* Rh₇Dy₄Ge₆ (Im3̄m, no. 229): DFT (r2SCAN) G 84.6 GPa, tensile modulus 213 GPa, Poisson's ratio 0.26, ρ_calc 10.3 g cm⁻³, bulk modulus B 147 GPa, universal anisotropy index (5G_V/GR + KV/KR − 6) 0.09